Computed values

Within r²SCAN, the Ti-Ni-Zn compound Ti5Ni6Zn in Immm, orthorhombic is found to have a reflectance (450 nm) of 51 %, a reflectance (550 nm) of 45 %, a reflectance (633 nm) of 42 % and a reflectance (650 nm) of 42 %. A substitutional copper impurity at the yttrium site in scheelite-type yttrium vanadate in I41/a, tetragonal was studied in the study of a defect (r²SCAN, against HSE06's band edges), where its defect's formation energy in mid-gap, under the growth that favours it equals 1.71 eV. the Dy-Cu-Sn compound DyCuSn in P63/mmc, hexagonal was studied in r²SCAN, where its energy of formation equals -0.63 eV per atom. Within HSE06, migration of the fluorine interstitial in monoclinic zirconium(IV) oxide (charge state -1) (remark: The lowest form's or the saddle's largest moves, in the smaller cell and then in HSE06, add up to over 0.8 Å, so HSE06's value is less sure) is found to have a migration barrier (within the (1 0 0) plane) of 1.28 eV. the Ti-Cr-Mn compound TiCr2Mn in F-43m, cubic was studied in r²SCAN, where its magnetisation equals 0.18 T and its spin polarisation at Fermi level equals -84 %. Within LDA, ordered Mg0.5Cd0.5Cu in Fm-3m, cubic is found to have an energy of formation of -0.05 eV per atom. Within r²SCAN+rVV10 shifted to the HSE06 gap, γ′-gallium monoselenide is found to have a calculated onset above band gap of 0.24 eV, an onset of direct absorption at 10 per μm of 3.26 eV, a direct absorption at 589 nm of 1.2 per μm and an efficiency of an ideal solar cell 0.5 μm thick by direct absorption of 20.2 %. Holes in Mg4P6N12Te in I-43m was studied in HSE06+SOC, where its highest power factor over relaxation time (300 K) equals 8.8 ×10¹⁰ W/(m K² s), its highest power factor over relaxation time (600 K) equals 8.9 ×10¹⁰ W/(m K² s) and its highest power factor over relaxation time (900 K) equals 7.1 ×10¹⁰ W/(m K² s). Within r²SCAN+SOC, hole-type charge carriers in SnTiGeO6 in P-31c, trigonal is found to have a highest power factor over relaxation time (300 K) of 16 ×10¹⁰ W/(m K² s), a highest power factor over relaxation time (600 K) of 31 ×10¹⁰ W/(m K² s) and a highest power factor over relaxation time (900 K) of 37 ×10¹⁰ W/(m K² s). Within PET-MAD-S 1.6 (machine-learned potential), ε-tantalum(III) nitride in P-62m, hexagonal (pressurized to 2 GPa) is found to have a lowest optical phonon at the zone centre (negative if imaginary) of 163.6 cm⁻¹. Within r²SCAN, the Mg-Ag compound Mg13Ag2 in P-1, triclinic is found to have an elastic constant (C44) of 19.7 GPa, an elastic constant (C55) of 21.3 GPa, an elastic constant (C66) of 32.2 GPa, an elastic constant (C14) of 0.7 GPa, an elastic constant (C15) of -20.3 GPa and an elastic constant (C16) of 4.2 GPa. Within r²SCAN, nickel palladium germanide (Ni3PdGe4) in Pm, monoclinic is found to have a permittivity at 633 nm (ε1) of 1.5 and a permittivity at 633 nm (ε2) of 24. C14H4S12 in P-1, triclinic ((001)-plane biaxial strain: -2%) was studied in DD-r²SCANH, where its calculated band gap equals 2.60 eV. Within r²SCAN, the Mössbauer signal from 119Sn nuclei in Mg-Pt-Sn compound Mg2Pt9Sn in P4/mmm, tetragonal is found to have an isomer shift against CaSnO3 or SnO2 (Sn) of 1.51 mm/s, a quadrupole splitting (Sn) of -0.19 mm/s, a field gradient Vzz (Sn) of 2.26 ×10²¹ V/m² and a field gradient's asymmetry (Sn) of 0.00. Within PBEsol+DMFT, CrN in I4/mmm (-2% biaxial strain in the (110) plane) is found to have a largest lasting moment of a d shell in the paramagnet of 2.709 μB and a largest instantaneous moment of a d shell of 2.948 μB. Within r²SCAN+U, Eu2MnSi2O7 in P-421m is found to have a mean electron mass of 0.54 electron masses. As15S85 glass was studied in r²SCAN+rVV10 (remark: a learned potential made the glass; this method failed its lab check; its conductivities tend to be low), where its Allen-Feldman thermal conductivity at 300 K equals 0.151 W/(m K) and its thermal diffusivity at 300 K equals 0.112 mm²/s. β-niobium(V) oxynitride(111) was studied in r²SCAN, where its surface energy equals 1.40 J/m². barium gadolinium gold sulfide (BaGdAuS3) in Cmcm, orthorhombic was studied in r²SCAN, where its net moment equals 0.00 μB per atom. Within r²SCAN+U+rVV10, neodymium copper iron oxide (NdCu3Fe4O12) in Im-3, cubic (remark: 4f moments left out) is found to have a net moment of 0.00 μB per atom. Within r²SCAN, Zn2P3Cl in C2/c, monoclinic is found to have a nearest neighbours (P–P) of 2.19 Å, a nearest neighbours (Zn–P) of 2.35 Å and a nearest neighbours (Zn–Cl) of 2.43 Å. Within r²SCAN, a neutral Al vacancy in B2 IrAl in Pm-3m (Al-rich) is found to have a unrelaxed formation energy of 1.68 eV and a change of net moment of 0.0 μB. Migration of the oxygen interstitial in ordered zinc-blende Si0.5Ge0.5 (charge state 0) was studied in r²SCAN (remark: The final single points moved r2SCAN's barrier by -0.16 eV, so it depends on the k-points, or on which electronic state a run finds), where its migration barrier (in all three dimensions) equals 2.07 eV. Within r²SCAN, the Ba-Pd-Pt compound Ba8Pd2Pt3 in C2/m, monoclinic is found to have a calculated band gap of 0.00 eV. hafnium beryllium boride (Hf2BeB) in Amm2, orthorhombic was studied in r²SCAN, where its bulk modulus equals 157 GPa. Within r²SCAN+rVV10, sodium yttrium uranium telluride (Na2Y2UTe6) in C2/m, monoclinic is found to have a calculated band gap of 0.67 eV. Hf2ZrRh3 in P4/mmm was studied in r²SCAN, where its reflectance (450 nm) equals 36 %, its reflectance (550 nm) equals 48 %, its reflectance (633 nm) equals 52 % and its reflectance (650 nm) equals 53 %. titanium chromium nitride (TiCrN) in P4/nmm, tetragonal was studied in HSE03, where its bulk modulus equals 290 GPa. Within r²SCAN, CaCsSbCl6 in P312, trigonal ((0001)-plane biaxial strain: +1%) is found to have a median energy of the optical transitions of 7.891 eV, an energy relative to the unstrained cell of 0.513 meV/atom and a mean in-plane stress, positive in tension of 0.250 GPa. Within r²SCAN, elemental tantalum (Ta) in P63/mmc, hexagonal is found to have a plasma frequency of 2.67 eV, a rms Fermi velocity of 3.31 ×10⁵ m/s, a resistivity times mean free path of 27.5 ×10⁻¹⁶ Ω m², a lowest plasma frequency of 2.36 eV, a highest plasma frequency of 2.82 eV and a resistivity times mean free path along best axis of 25.0 ×10⁻¹⁶ Ω m². In the lab, Ta (Im-3m) shows a plasma energy of 6.2 eV. the V-W-Cr compound V3W4Cr in P4/mmm, tetragonal was studied in r²SCAN, where its colour CIELAB (L*) equals 80, its colour CIELAB (a*) equals -1, its colour CIELAB (b*) equals 2 and its colour CIELAB (C*) equals 2. strontium zinc nitride (Sr2ZnN2) in I4/mmm, tetragonal was studied in r²SCAN, where its highest polar longitudinal frequency equals 770 cm-1.